Calculated properties

half-Heusler TiPtGe (F-43m), interstitial H, in the growth that favours it most | r²SCAN with HSE06 band edges | formation energy in the +1 charge state with the Fermi level at the valence band maximum 1.08 eV | formation energy in the 0 charge state with the Fermi level at the valence band maximum 2.44 eV | formation energy in the -1 charge state with the Fermi level at the valence band maximum 3.03 eV
Mn2CoGa (F-43m), vanadium replacing cobalt, 1 in 8 | DFT (PBEsol) (remark: doubtful: the cells may be in different spin or electronic states, so their differences needn't come from the stated change) | electronic DOS in a window of about ±0.4 eV centered on the Fermi energy 0.745 states/eV per atom | spin polarisation of the electronic states near the Fermi level 34.75 % | net magnetic moment of the simulation cell (spin only) 16.39 μB